- CdS (R3m): r²SCAN+D4 conventional cell volume (hexagonal axes) 451.9 Å³, number of atoms in the cell 18
- cuprite-type silver oxide: MACE-MPA-0+D3(BJ) (machine-learned potential) conventional cell volume 108.4 Å³, number of atoms in the cell 6
- Nb2VS6 (P-31m): rVV10 conventional cell volume (Z = 1) 174.7 Å³
- Al7N2P3As2 (Cm, no. 8): PBEsol conventional cell volume 488.8 Å³, number of formula units Z 2
- InZnGaAl2 (I4mm): r²SCAN conventional cell volume (Z = 2) 190.4 Å³
- Tc8Co (I4/mmm, no. 139): r²SCAN conventional cell volume 249.8 Å³, number of formula units Z 2, volume per atom 13.88 Å³
- Sc2W2BC2 (P1, no. 1): SevenNet-l3i5 (machine-learned potential) conventional cell volume 189.0 Å³, number of formula units Z 2, volume per atom 13.50 Å³
- BaCuP (P6_3/mmc, no. 194): HSEsol conventional cell volume (6 atoms) 136.4 Å³
- Y3Re5In (P6_3/mmc, no. 194): r²SCAN conventional cell volume (36 atoms) 693.4 Å³
- 4H-zinc sulfide: PBEsol conventional cell volume 153.3 Å³, number of formula units Z 4, volume per atom 19.17 Å³
- C17H14ClCuN5O2 (P-1, no. 2): r²SCAN+rVV10 conventional cell volume 798.4 Å³, number of formula units Z 2
- ReTeS (F-43m, no. 216): r²SCAN+rVV10 conventional cell volume 1023 Å³, number of atoms in the cell 48, volume per atom 21.32 Å³
- Ba3Bi4O12 (Im-3m, no. 229): r²SCAN conventional cell volume (Z = 2) 626.6 Å³
- K2Th2Se5 (Cmce): r²SCAN+rVV10 conventional cell volume 1051 Å³, number of formula units Z 4, volume per atom 29.19 Å³
- CuHgMn2O6 (C2/m, no. 12): r²SCAN+U conventional cell volume 286.0 Å³, number of formula units Z 2
- BaAl2O4 (barium aluminate) (P6_322, no. 182): r²SCAN conventional cell volume 208.6 Å³, number of atoms in the cell 14, volume per atom 14.90 Å³